First-principles data

Calculations on a Mg atom occupying a Sc lattice site in BaAgScSe₃ (P2₁/m) (defect formation energy minimized over growth conditions) with r2SCAN+rVV10 with HSE06 band edges yield a formation energy with Fermi level at valence band top (charge 0) of 0.70 eV and a formation energy with Fermi level at valence band top (charge -1) of 0.73 eV.

Calculations on KZn2Po2 (C2/m) with r2SCAN yield a density of 5.63 g/cm³, an energy above competing phases of 98 meV/atom and a cohesive energy of 2.09 eV/atom.

With DD-r2SCANH+SOC, we obtain for InGa₂As₂P (Cm) a computed band gap of 0.71 eV.

Calculations on Nb₂Ni₃Se₈ (Pbam) with r2SCAN yield a mean electron mass of 0.59 m_e.